Calculated properties

[r²SCAN] BaMgSi (P4/nmm): unit-cell volume (6 atoms) = 169.9 Å³, volume per atom = 28.32 Å³
[PBEsol] YScInN3 (yttrium scandium indium nitride) (I4mm): unit-cell volume = 153.0 Å³, number of formula units Z = 2
[MACE-MPA-0 (machine-learned potential)] Ga2CuSiN4 (P-6m2): unit-cell volume = 83.85 Å³, number of atoms in the cell = 8, volume per atom = 10.48 Å³
[r²SCAN] Nb2C3 (niobium carbide) (I-43d): unit-cell volume = 410.8 Å³, number of formula units Z = 8